At the PET-OMat-S (machine-learned potential) level, ordered PbSe0.5Te0.5 [P-1, #2] shows a unit cell volume of 261.0 Å³, a number of atoms in the cell of 8 and a volume per atom of 32.63 Å³.